First-principles data

At the r²SCAN level, MnCoAl (I4mm) (with the lattice vectors of MnCoGa) (remark: doubtful) shows an orbital moment of the most magnetic element of 0.016 μB.